Simulation summary

Within r²SCAN+rVV10, ZnNi3S4 in C2 is found to have a ΔH<sub>f</sub> of -0.52 eV per atom.
Within r²SCAN, YMo2N5 in P4/mmm is found to have a magnetic moment per atom of 0.00 μB per atom.
Within HSE06+SOC, p-type carriers in johachidolite AlB<sub>3</sub>CaO<sub>7</sub> is found to have a peak τ-scaled power factor σS²/τ at 300 K of 28 ×10¹⁰ W/(m K² s), a peak τ-scaled power factor σS²/τ at 600 K of 39 ×10¹⁰ W/(m K² s) and a peak τ-scaled power factor σS²/τ at 900 K of 43 ×10¹⁰ W/(m K² s).
Within HSE06, Na3Zn2O4 in Pnnm is found to have a max abs(m) in O atomic spheres of 0.33 μB.
Within r²SCAN, tetragonal CaIrLa<sub>2</sub>Y in #123 is found to have a reflectance at 450 nm of 48 %, a reflectance at 550 nm of 54 %, a reflectance at 633 nm of 53 % and a reflectance at 650 nm of 53 %.
Within r²SCAN, orthorhombic Ga<sub>2</sub>Sc in #74 is found to have an avg. on-site spring constant k of Sc of 98 N/m and an avg. on-site spring constant k of Ga of 108 N/m.
P-6m2 NbN(10-10) on Cmcm Sr2Ta2O7(010) was studied in r²SCAN+rVV10 (remark: this method failed a lab check: work of separation), where its W<sub>sep</sub> equals 0.72 J/m2.
rhombohedral Ba<sub>2</sub>IrNi<sub>2</sub> in #166 was studied in r²SCAN+rVV10 (remark: the magnetic order is undecided), where its magnetic moment per atom equals 0.16 μB per atom.
C12H14N2O4Zn in P-1 was studied in r²SCAN+rVV10, where its shortest H–O bond length equals 1.01 Å, its shortest H–C bond length equals 1.08 Å, its shortest C–O bond length equals 1.24 Å, its NN N–N separation equals 1.28 Å, its shortest N–C bond length equals 1.35 Å and its shortest Zn–O bond length equals 1.99 Å.
Within r²SCAN, tetragonal CoGe<sub>2</sub>IrLu in #119 (in the unit cell of LaCoIrGe<sub>2</sub>) is found to have a calculated electronic band gap of 0.00 eV.
V3In in Pm-3n was studied in MACE-MPA-0 (machine-learned potential), where its cell volume per atom equals 15.3 Å³ per atom.
The (100) surface of C4H4BrCsN2O3 in P21/c (ending in H over H and O, from the bulk band edges) was studied in HSE06, where its surface electron affinity (EA) equals 1.91 eV.
Within r²SCAN, a cubic Bi<sub>4</sub>O<sub>12</sub>Si<sub>3</sub>(110) slab in #220 (top layer half a plane of O, then half a plane of Bi, half a plane of O, Si, 2 O, Bi, O, O, Si, O, O, Bi, 2 O, Si and 2 O) is found to have a displacement of surface oxygen atoms away from the middle of the slab of -0.29 Å.
orthorhombic Br<sub>3</sub>CaK in #63 was studied in r²SCAN+rVV10 shifted to the HSE06 gap, where its RI (long-wavelength limit) equals 1.74, its optical dielectric constant equals 3.04, its RI at 589 nm equals 1.77, its birefringence Δn at long wavelengths equals 0.008, its birefringence at 589 nm equals 0.009 and its Abbe value equals 36.
Within HSE06, monoclinic BaO<sub>6</sub>W<sub>2</sub> in #12 is found to have a calculated electronic band gap of 2.50 eV.
Within r²SCAN, triclinic Al<sub>2</sub>Fe<sub>3</sub>Ge<sub>3</sub> in #2 is found to have a Bader partial charge averaged over Fe sites of -0.79 e, a Bader partial charge averaged over Al sites of 1.67 e and a Bader partial charge averaged over Ge sites of -0.32 e.
Within r²SCAN+rVV10, tetragonal Pb<sub>3</sub>Se<sub>4</sub>Sr in #139 is found to have an E_above_hull of 2 meV atom⁻¹, a cohesive energy (E<sub>coh</sub>) of 3.86 eV per atom, a ρ of 7.25 g/cm³ and a formation energy E<sub>f</sub> calculated with spin–orbit coupling (SOC) of -1.018 eV per atom.
tetragonal Al<sub>3</sub>MoZr<sub>4</sub> in #123 was studied in r²SCAN, where its ε<sub>1</sub> at 633 nm equals 5.5 and its ε″(633 nm) equals 26.
Within r²SCAN+SOC, conduction electrons in hexagonal BaH<sub>3</sub>NaPd in #194 is found to have a thermoelectric power at 300 K and a carrier density of 1e+18 cm⁻³ of -610 uV/K, a thermoelectric power at 300 K and a carrier density of 1e+19 cm⁻³ of -412 uV/K, a thermoelectric power at 300 K and a carrier density of 1e+20 cm⁻³ of -224 uV/K and a thermoelectric power at 300 K and a carrier density of 1e+21 cm⁻³ of -89 uV/K.
C24H28N4O4 in P-1 was studied in r²SCAN+rVV10, where its effective mass of electrons at an angle of 2° to the crystallographic c axis equals 7.0 mₑ.
Ba2MoO5 in P4mm was studied in r²SCAN, where its incompressibility equals 49 GPa.
orthorhombic CaIn<sub>3</sub>Sn<sub>2</sub> in #65 was studied in r²SCAN, where its average Bader volume of Ca equals 15.0 Å³, its average Bader volume of In equals 28.3 Å³ and its average Bader volume of Sn equals 30.1 Å³.
orthorhombic Ge<sub>3</sub>Sb<sub>2</sub>Zn in #51 was studied in r²SCAN+rVV10, where its ΔH<sub>f</sub> equals 0.01 eV per atom.
Within r²SCAN+rVV10 with HSE06 band edges, Al on Ti's site in 1T-TiS2 in P-3m1 (in the growth that favours it most) (remark: further charges may be stable) is found to have a midgap formation energy of 0.58 eV.